crystal; space group; functional; result
Sc₃As₂S; P3̄m1; LDA; "volume of the conventional unit cell 110.0 Å³; number of atoms in the cell 6"
HfNiGe; F4̄3m; PET-OMAD-S (machine-learned potential); volume of the conventional unit cell (12 atoms) 194.4 Å³
ZnSiCl₆; R3̄; PBE; "volume of the conventional unit cell (hexagonal axes, Z = 3) 517.0 Å³; volume per atom 21.54 Å³"
BaSn3; Pm-3m; PBEsol; volume of the conventional unit cell (Z = 1) 116.5 Å³
Cs₂MgPbTe₄; I4̄2m; r²SCAN; "volume of the conventional unit cell (Z = 2) 652.9 Å³; volume per atom 40.81 Å³"
Sc₆Cu₁₆Al₇; Fm3̄m; r²SCAN; "volume of the conventional unit cell 1685 Å³; number of atoms in the cell 116"
Hg₂GeSiP₄; I4̄; SCAN+rVV10; "volume of the conventional unit cell 341.2 Å³; number of formula units Z 2"
CaGa₂Se₄; Cccm; r2SCAN+rVV10; volume of the conventional unit cell (Z = 4) 697.5 Å³
Cs₂MoBr₄Cl₂; C2/m; r2SCAN+U+rVV10; "volume of the conventional unit cell 578.5 Å³; number of atoms in the cell 18"
ThAgAu₂; Fm3̄m; r²SCAN; volume of the conventional unit cell (16 atoms) 350.2 Å³
Al₂Ga₆P₂Sb₅As; Cm; PBEsol; "volume of the conventional unit cell 821.1 Å³; number of formula units Z 2; volume per atom 25.66 Å³"
Nb₅Te; Cmmm; PET-OMat-S (machine-learned potential); "volume of the conventional unit cell 224.6 Å³; number of formula units Z 2"
Sr2Ag3ZnAl4; P-4m2; r²SCAN; "volume of the conventional unit cell 217.0 Å³; number of formula units Z 1; volume per atom 21.70 Å³"
Ta₂VO₆; Pnnm; r²SCAN; volume of the conventional unit cell (18 atoms) 208.6 Å³
Cs3Ga13As10; R-3; r²SCAN; "volume of the conventional unit cell (hexagonal axes) 3831 Å³; number of atoms in the cell 156"
Ba₃B₂N₄; P2₁2₁2₁; r²SCAN; "volume of the conventional unit cell 697.3 Å³; number of atoms in the cell 36"
cubic BSb; -; PET-MAD-S 1.6 (machine-learned potential); volume of the conventional unit cell (Z = 4) 144.4 Å³
TbYAl₈; Imm2; PET-OMat-S (machine-learned potential); "volume of the conventional unit cell 382.4 Å³; number of formula units Z 2"
NbGe6; I222; r²SCAN; "volume of the conventional unit cell 2822 Å³; number of atoms in the cell 140; volume per atom 20.16 Å³"
Rb2CaMgSb2; P-4m2; PET-OMAD-S (machine-learned potential); "volume of the conventional unit cell 216.8 Å³; number of formula units Z 1"
wurtzite GaN; P6₃mc; LDA; "volume of the conventional unit cell 44.69 Å³; number of formula units Z 2; volume per atom 11.17 Å³"
NbCl₄; C2/m; r2SCAN+rVV10; "volume of the conventional unit cell (Z = 4) 486.0 Å³; volume per atom 24.30 Å³"
ordered ScZr₀.₅Ti₀.₅Ag₄; I4/mmm; PET-OMat-S (machine-learned potential); volume of the conventional unit cell (24 atoms) 446.6 Å³
CsSnCl₂Br; P4/mmm; MS2; "volume of the conventional unit cell 180.7 Å³; number of atoms in the cell 5"
Hg₂Ag₃; C2/m; r²SCAN; "volume of the conventional unit cell 191.2 Å³; number of atoms in the cell 10"
Na4Au2I5Cl; C2/m; r²SCAN; "volume of the conventional unit cell 735.1 Å³; number of formula units Z 2"
TaCr₂CN₂; Amm2; r²SCAN; volume of the conventional unit cell (12 atoms) 109.5 Å³
Sc₂Ag₂CrW₃O₁₆; P4̄m2; PBEsol; volume of the conventional unit cell (Z = 1) 318.0 Å³
P₈Cl; C2/m; r2SCAN+rVV10; "volume of the conventional unit cell 751.7 Å³; number of atoms in the cell 36"
LiGe; P4₂/mmc; r²SCAN; "volume of the conventional unit cell (8 atoms) 125.3 Å³; volume per atom 15.66 Å³"
ordered W₀.₅Mo₀.₅S₂; P6̄m2; PET-OMAD-S+D3(BJ) (machine-learned potential); volume of the conventional unit cell (6 atoms) 98.39 Å³
YV₄P₂; P4₂/mnm; r²SCAN; "volume of the conventional unit cell 208.6 Å³; number of atoms in the cell 14; volume per atom 14.90 Å³"